Computed values

Calculations on orthorhombic La<sub>3</sub>Si in Pnma, #62 with r2SCAN yield a maximum sphere-projected spin moment of 0.22 μ_B.

Calculations on tetragonal HgInAt<sub>4</sub> in I-4, #82 with r2SCAN yield a ρ<sub>calc</sub> of 6.690 g cm⁻³, an average nearest-neighbor distance ⟨d<sub>NN</sub>⟩ of 2.952 angstrom, an a-axis lattice constant of 6.569 angstrom, a unit-cell parameter c of 13.29 angstrom and a mean distance between the mercury site and the 4 closest atoms of 2.926 angstrom.

With r2SCAN, we obtain for tetragonal Tl<sub>3</sub>ReClF<sub>6</sub> in P4/mbm, #127 a volume of 20.0 Å3/atom.

With r2SCAN+rVV10, we obtain for trigonal Pt<sub>2</sub>SnTe<sub>3</sub> in P-3m1, #164 an unscreened free-carrier plasma energy ħω_p of 4.15 eV, a minimum unscreened plasma energy over polarizations of 3.27 eV, a lowest plasmon energy of 18.17 eV, a localised surface plasmon Q factor (−ε<sub>1</sub>/ε<sub>2</sub>) for 633 nm light of 0.11, a solar absorptivity of the opaque material of 37 % and a light transmittance τ<sub>v</sub> of a 10 nm layer of 20 %.

Calculations on monoclinic C<sub>17</sub>H<sub>17</sub>NO<sub>4</sub>Zn in C2, #5 with r2SCAN+rVV10 yield a shortest N–H bond length of 1.02 angstrom, a shortest H–C bond length of 1.08 angstrom, a shortest C–O bond length of 1.26 angstrom, a nearest-neighbour spacing d(C–C) of 1.39 angstrom and a shortest Zn–O bond length of 1.99 angstrom.

With r2SCAN, we obtain for tetragonal La<sub>2</sub>YMgFe in P4/mmm, #123 a resistivity–mean free path product along the worst axis of 17.5 ×10⁻¹⁶ Ω m².

Calculations on Ni2PuO6 in Pnnm with r2SCAN+U yield an electron occupation of the 2p subshell per oxygen atom of 4.6 and an occupied O 2p band center relative to the Fermi level of -3.14 eV.

Calculations on orthorhombic CoAsO<sub>4</sub> in Imma, #74 with r2SCAN+U shifted to the HSE06 gap yield an index of refraction for a-polarized light (589 nm) of 2.18, a refractive index for 589 nm light polarised parallel to the b-axis of 2.12 and a refractive index along the c axis at 589 nm of 2.15.

Calculations on monoclinic RbHgF<sub>4</sub> in C2/c, #15 with HSE06 yield a maximum magnitude of the atomic-sphere moment μ(Hg) of 0.35 μ_B and a maximum magnitude of the atomic-sphere moment μ(F) of 0.18 μ_B.

With r2SCAN+rVV10, we obtain for orthorhombic RaInSb in Pnma, #62 a DOS at the Fermi level of 0.056 per eV per atom.

Calculations on rhombohedral Na<sub>4</sub>NpSb<sub>3</sub>Te<sub>8</sub> in R-3m, #166 with r2SCAN+rVV10 yield a volume of 31.5 Å3/atom.

With r2SCAN+U, we obtain for orthorhombic HfNb<sub>8</sub>Mo<sub>7</sub>O<sub>32</sub> in Fmm2, #42 a ρ<sub>calc</sub> of 6.06 g cm⁻³, an energy relative to the most stable decomposition products of 13 meV per atom and a density of states at the Fermi level of 0.12 per eV per atom.